Task: estimate the r2SCAN meta-GGA result for GeSi2S6 (space group C2/c) (at 300 K).
Answer: median free path of the heat carriers 37 nm, median group speed of heat-conducting phonon modes 2.5 km s⁻¹ and median lifetime of the phonons responsible for heat conduction 14 ps

Task: estimate the r²SCAN+rVV10 result for P6/mmm TiB2(10-12) on Immm Na2PtO2(010), fit 3 (remark: this method failed a lab check: work of separation).
Answer: work of separation (WoS) 2.01 J m⁻²

Task: estimate the r2SCAN meta-GGA result for Mo<sub>2</sub>GeB (space group P6<sub>3</sub>/mmc, No. 194).
Answer: 2p orbital population per B atom (occupied states) 2.3 and occupied B 2p band center relative to the Fermi level -4.23 eV

Task: estimate the r2SCAN meta-GGA result for Au<sub>5</sub>In<sub>4</sub>Ge (space group P1, No. 1).
Answer: average QTAIM atomic volume of Au 23.8 Å³, average QTAIM atomic volume of In 19.3 Å³ and average QTAIM atomic volume of Ge 17.0 Å³

Experimentally, V2O5 (Pmmn) has a refractive index of 2.42.
Task: estimate the LC-ωPBE result for V<sub>2</sub>O<sub>5</sub> (space group Pnma, No. 62).
Answer: E<sub>onset</sub> (α = 10 μm⁻¹) 9.320 eV, R(589 nm) 8.423 %, real part of the complex refractive index at 589 nm 1.818, k at 589 nm 0.000, real part of the complex refractive index at 193 nm 1.993 and k at 193 nm 0.000

Q: What does r2SCAN meta-GGA give for wolframite-type ScTaO<sub>4</sub> (+2% uniaxial strain along [100])?
A: The lowest zone-center optical phonon frequency (negative if imaginary) is 114.4 cm^-1, the one-third of the trace of the high-frequency dielectric tensor is 4.668 and the static refractive index n(0) averaged over directions is 2.160.

Task: estimate the HSE06+D3(BJ) result for a freestanding sheet of WMo<sub>2</sub>S<sub>5</sub>Te (space group Cm, No. 8) (1 layer) (remark: doubtful).
Answer: directionally averaged hole effective mass (harmonic mean) 0.506 mₑ

Q: What does OFR2 give for Au<sub>3</sub>SnBi<sub>2</sub> (space group I4/mmm, No. 139)?
A: The electronic DOS in a window of about ±0.2 eV centered on the Fermi energy is 0.463 states/eV per atom.

Q: What does r²SCAN+rVV10 give for Tl<sub>8</sub>NpSe<sub>6</sub> (space group R-3, No. 148)?
A: The theoretical electronic band gap is 1.03 eV.

Task: estimate the r2SCAN meta-GGA result for Ti<sub>3</sub>Rh<sub>2</sub>Au (space group P4/mmm, No. 123).
Answer: Rh-site V<sub>zz</sub> 2.39 ×10²¹ V/m² and electric field gradient asymmetry η at the rhodium nucleus 0.00

Task: estimate the GAM result for Ti5Pb (space group P2/m).
Answer: volume per atom 18.5 Å³/atom

Q: What does HSE06 hybrid DFT give for WCo<sub>2</sub>Cu (space group I4/mmm, No. 139) (on the lattice of WRh2Cu)?
A: The net magnetic moment μ is 0.86 Bohr magnetons per atom.

Task: estimate the r2SCAN meta-GGA result for Y<sub>3</sub>Fe<sub>2</sub>Si<sub>4</sub> (space group C2/m, No. 12).
Answer: ρλ along the worst axis 74.4 ×10⁻¹⁶ Ω m²

Q: What does r2SCAN meta-GGA give for Rb<sub>2</sub>Na(CO<sub>3</sub>)<sub>2</sub> (space group R-3m, No. 166)?
A: The reflectance (λ = 450 nm) is 3 %, the reflectance (λ = 550 nm) is 1 %, the reflectance (λ = 633 nm) is 13 % and the reflectance (λ = 650 nm) is 12 %.

Q: What does r²SCAN+SOC give for p-type conduction in Y<sub>2</sub>CrN<sub>4</sub> (space group P2<sub>1</sub>/m, No. 11)?
A: The thermopower at 600 K for a doping level of 1e+18 cm⁻³ is 688 uV/K, the thermopower at 600 K for a doping level of 1e+19 cm⁻³ is 490 uV/K, the thermopower at 600 K for a doping level of 1e+20 cm⁻³ is 293 uV/K and the thermopower at 600 K for a doping level of 1e+21 cm⁻³ is 104 uV/K.

Q: What does r2SCAN meta-GGA give for Zr<sub>2</sub>Pt<sub>2</sub>Zn<sub>3</sub> (space group C2/m, No. 12)?
A: The modulus of rigidity is 61.1 GPa, the Young's modulus is 161 GPa, the Poisson coefficient is 0.32, the crystallographic density D<sub>x</sub> is 10.8 g/cm³, the modulus of hydrostatic compression is 147 GPa and the universal elastic anisotropy index is 0.27.

Task: estimate the r2SCAN meta-GGA result for W<sub>2</sub>RhIr<sub>2</sub>B<sub>5</sub> (space group Imm2, No. 44).
Answer: E<sub>f</sub> -0.38 eV atom⁻¹

Task: estimate the GGA-PBEsol result for BaLaAuO<sub>4</sub> (space group I4mm, No. 107) (on the lattice of BaLaCuO4).
Answer: lowest zone-center optical phonon frequency (negative if imaginary) 60.74 cm^-1

Q: What does HSE06 hybrid DFT give for SrPbW2O8 (space group I-4)?
A: The theoretical smallest direct gap is 5.08 eV and the bandgap calculated with spin–orbit coupling (SOC) is 4.36 eV.

Measurements on FePd3 (Cu3Au type, Pm-3m) at ambient pressure find an ordered moment of 2.72 μB (for Fe, ordered state).
Task: estimate the r2SCAN meta-GGA result for L12 FePd<sub>3</sub> (at 5 GPa).
Answer: electronic DOS in a window of about ±0.2 eV centered on the Fermi energy 0.560 states/eV per atom, mean magnitude of the group velocity on the Fermi surface 4.099 10⁵ m/s, spin polarization P close to the Fermi level -44.55 % and highest spin magnetic moment among all atomic sites 3.554 μB

Q: What does r2SCAN meta-GGA give for Ti2Pt3Ni3 (space group Pmmm)?
A: The theoretical electronic band gap is 0.00 eV.

Q: What does r2SCAN meta-GGA give for K2FBr (space group R-3m)?
A: The lowest zone-center optical phonon frequency (negative if imaginary) is 102.8 cm^-1.

Q: What does r²SCAN with HSE06 band edges give for the silicon vacancy (V<sub>Si</sub>) in Be<sub>2</sub>GeSiP<sub>4</sub> (space group I-4, No. 82)?
A: The E(1+/2+) - E<sub>VBM</sub> is 0.11 eV, the E<sub>CBM</sub> - E(1+/2+) is 1.46 eV, the E(0/1+) - E<sub>VBM</sub> is 0.53 eV and the E<sub>CBM</sub> - E(0/1+) is 1.05 eV.

Q: What does r²SCAN with HSE06 band edges give for Bi vacancy in CaBi2O4 (space group C2/c) (site 8f at 0.08 0.26 0.99) (remark: further charges may be stable)?
A: The zero-phonon energy for electron capture at a centre of charge -2 is 1.92 eV, the relaxation energy for electron capture in charge state -2 is 1.29 eV, the ⟨ħω⟩ (e⁻ capture, initial q = -2) is 43 meV, the lower bound on the Huang–Rhys factor S for electron capture in charge state -2 is 30.3 and the classical barrier for nonradiative electron capture in the -2 charge state is 0.08 eV.